We ran HSE06 with spin–orbit coupling on ordered CdTe0.8S0.2 (space group R3m) and found that its undoped Seebeck coefficient (a, 600 K) is -206 μV/K and its undoped Seebeck coefficient (a, 900 K) is -178 μV/K.

We ran r2SCAN with spin–orbit coupling on HgSnS (space group P21/m) (remark: The undoped crystal's own electrons and holes change the coefficient by 10 μV/K or more up to 10²⁰ per cm³ at 300 K, up to 10²⁰ at 600 K and up to 10²⁰ at 900 K, and the second set's often at heavier doping and lower temperature too. Those values hang on the overlap, and on giving electrons and holes the same relaxation time. r2SCAN can close a real gap. HSE06 gives these bands no gap) and found that its undoped Seebeck coefficient (best conducting, 300 K) is 87 μV/K, its undoped Seebeck coefficient (best conducting, 600 K) is 98 μV/K, its undoped Seebeck coefficient (best conducting, 900 K) is 79 μV/K, its undoped Seebeck coefficient (second, 300 K) is -21 μV/K, its undoped Seebeck coefficient (second, 600 K) is -56 μV/K and its undoped Seebeck coefficient (second, 900 K) is -83 μV/K.

We ran r2SCAN with spin–orbit coupling on Re4Si7 (space group Cm) (remark: The undoped crystal's own electrons and holes change the coefficient by 10 μV/K or more up to 10¹⁹ per cm³ at 300 K, up to 10²⁰ at 600 K and up to 10²⁰ at 900 K, and the second set's often at heavier doping and lower temperature too. Those values, of which some even have their sign reversed, hang on the overlap, and on giving electrons and holes the same relaxation time. HSE06 gives these bands a gap of 0.25 eV) and found that its undoped Seebeck coefficient (300 K) is 25 μV/K, its undoped Seebeck coefficient (600 K) is 3 μV/K and its undoped Seebeck coefficient (900 K) is -12 μV/K.

When LaMgSn2 (space group I-42m) is calculated with r2SCAN with spin–orbit coupling (remark: The undoped crystal's own electrons and holes change the coefficient by 10 μV/K or more up to 10²¹ per cm³ at 300 K, up to 10²¹ at 600 K and up to 10²¹ at 900 K, and the second set's often at heavier doping and lower temperature too. Those values hang on the overlap, and on giving electrons and holes the same relaxation time. r2SCAN can close a real gap. HSE06 gives these bands no gap), the undoped Seebeck coefficient (300 K) is 4 μV/K, the undoped Seebeck coefficient (600 K) is 9 μV/K and the undoped Seebeck coefficient (900 K) is 17 μV/K.

When NbBr4 (space group C2/m) is calculated with r2SCAN with spin–orbit coupling (remark: The undoped crystal's own electrons and holes change the coefficient by 10 μV/K or more up to 10¹⁸ per cm³ at 600 K and up to 10¹⁹ at 900 K, and the second set's often at heavier doping and lower temperature too. Those values, of which some even have their sign reversed, hang on the gap, and on giving electrons and holes the same relaxation time. r2SCAN usually makes a gap too narrow. HSE06 gives these bands a gap of 1.75 eV; The holes are so heavy that they may hop rather than move in bands, which the calculation assumes), the undoped Seebeck coefficient (600 K) is -767 μV/K and the undoped Seebeck coefficient (900 K) is -531 μV/K.

We ran HSE06 with spin–orbit coupling on ordered CdTe0.2S0.8 (space group R3m) and found that its undoped Seebeck coefficient (a, 300 K) is -56 μV/K, its undoped Seebeck coefficient (a, 600 K) is -39 μV/K, its undoped Seebeck coefficient (a, 900 K) is -42 μV/K, its undoped Seebeck coefficient (c, 300 K) is -643 μV/K, its undoped Seebeck coefficient (c, 600 K) is -399 μV/K and its undoped Seebeck coefficient (c, 900 K) is -322 μV/K.

We ran HSE06 with spin–orbit coupling on Na2PtC2 (space group P-3m1) and found that its undoped Seebeck coefficient (300 K) is -522 μV/K, its undoped Seebeck coefficient (600 K) is -234 μV/K and its undoped Seebeck coefficient (900 K) is -148 μV/K.

We ran r2SCAN with spin–orbit coupling on DyIrSi3 (space group I4mm) (remark: The undoped crystal's own electrons and holes change the coefficient by 10 μV/K or more up to 10²¹ per cm³ at 300 K, up to 10²¹ at 600 K and up to 10²¹ at 900 K, and the second set's often at heavier doping and lower temperature too. Those values hang on the overlap, and on giving electrons and holes the same relaxation time. In the DFT code and without spin-orbit coupling, HSE06 gives these bands no gap) and found that its undoped Seebeck coefficient (300 K) is 2 μV/K, its undoped Seebeck coefficient (600 K) is 3 μV/K and its undoped Seebeck coefficient (900 K) is 5 μV/K.

We ran r2SCAN with spin–orbit coupling on CdZnSeS (space group P3m1) and found that its undoped Seebeck coefficient (900 K) is -704 μV/K.

We ran r2SCAN with spin–orbit coupling on HgCd2Se3 (space group Cc) (remark: The undoped crystal's own electrons and holes change the coefficient by 10 μV/K or more up to 10¹⁸ per cm³ at 600 K and up to 10¹⁹ at 900 K, and the second set's often at heavier doping and lower temperature too. Those values, of which some even have their sign reversed, hang on the gap, and on giving electrons and holes the same relaxation time. r2SCAN usually makes a gap too narrow. HSE06 gives these bands a gap of 0.81 eV) and found that its undoped Seebeck coefficient (third, 300 K) is -521 μV/K, its undoped Seebeck coefficient (third, 600 K) is -255 μV/K and its undoped Seebeck coefficient (third, 900 K) is -172 μV/K.

When K2Mg5Sn3 (space group I4/mmm) is calculated with HSE06 with spin–orbit coupling, the undoped Seebeck coefficient (a, 300 K) is 16 μV/K, the undoped Seebeck coefficient (a, 600 K) is -24 μV/K, the undoped Seebeck coefficient (a, 900 K) is -46 μV/K, the undoped Seebeck coefficient (c, 300 K) is 78 μV/K and the undoped Seebeck coefficient (c, 600 K) is 52 μV/K.

When hexagonal Pd2Ge (space group P-62m) is calculated with r2SCAN with spin–orbit coupling (remark: The undoped crystal's own electrons and holes change the coefficient by 10 μV/K or more up to 10²¹ per cm³ at 300 K, up to 10²¹ at 600 K and up to 10²¹ at 900 K, and the second set's often at heavier doping and lower temperature too. Those values hang on the overlap, and on giving electrons and holes the same relaxation time. HSE06 gives these bands no gap), the undoped Seebeck coefficient (a, 300 K) is 3 μV/K, the undoped Seebeck coefficient (a, 600 K) is 5 μV/K, the undoped Seebeck coefficient (a, 900 K) is 8 μV/K, the undoped Seebeck coefficient (c, 300 K) is 4 μV/K, the undoped Seebeck coefficient (c, 600 K) is 8 μV/K and the undoped Seebeck coefficient (c, 900 K) is 12 μV/K.